DFT results

formula & space group & functional & energy above the convex hull [meV atom⁻¹] & cohesive energy per atom [eV/atom] & N(E$_F$) [per eV per atom] & γ$_{band}$ [mJ/(mol K²)] & theoretical density [g/cm^3] \\
\hline
Y$_3$Mg$_3$CuAgZn & P$\bar{6}$, hexagonal & r2SCAN meta-GGA & 1 & 3.13 & 0.82 & 17.46 & 4.72 \\
KV$_4$O$_{10}$ & Cmcm, orthorhombic & r2SCAN meta-GGA & 0.0 & 5.75 & 0.14 & 5.1 & 3.37 \\